Simulation summary

Within r2SCAN+rVV10, RbPuCl5 [C2/c, no. 15] is found to have a magnetic moment of 4.00 μB/formula unit.
Within r2SCAN, Ca3AsN [Cmcm, no. 63] is found to have a net magnetic moment of 0.00 μB per formula unit.
Within PBE, Li2FeH5 [Cmcm, no. 63] is found to have a total magnetic moment per formula unit of 1.00 μB.
RbLiFeTe2 [I-4m2] was studied in r2SCAN, where its total magnetic moment per formula unit equals 0.00 μB.
Within r2SCAN, CaCu4Ga2 [I4/mmm, no. 139] is found to have a magnetic moment of 0.00 μB per formula unit.
ReF4 [Fdd2, no. 43] was studied in r2SCAN, where its magnetic moment equals 0.00 μB/formula unit.
Gd5Pt2In4 [Pbam, no. 55] was studied in r2SCAN, where its magnetic moment per formula unit equals 8.05 μB.
Within LDA, BaMn2As2 [I4/mmm, no. 139] is found to have a magnetic moment of 3.01 μB/formula unit.
SmAlH6 [R-3m, no. 166] was studied in HSE06+D3 (remark: 4f moments left out), where its total magnetic moment per formula unit equals 0.00 μB.
Within HSE06+D3, In3Se3Cl [P3m1, no. 156] is found to have a magnetic moment of 0.00 μB per formula unit.
Within r2SCAN, Zr4InSn7 [I-4m2, no. 119] is found to have a net magnetic moment of 0.00 μB/formula unit.
TcRh [P-6m2, no. 187] was studied in r2SCAN+rVV10, where its total magnetic moment per formula unit equals 0.00 μ_B.
Tl6ThI10 [P-1, no. 2] was studied in r2SCAN+rVV10, where its total magnetic moment per formula unit equals 0.00 μB.
Within HSE06, Sr2W2N5 [Ima2, no. 46] is found to have a total spin moment per formula unit of 0.00 μB.
Within PBEsol, Mn4Co2SnSi [P-4m2, no. 115] (remark: doubtful; another spin order may be lower) is found to have a magnetic moment of 5.99 μB/formula unit.
Within r2SCAN, KTa3S6 [P-62m, no. 189] is found to have a magnetic moment of 0.32 μB/formula unit.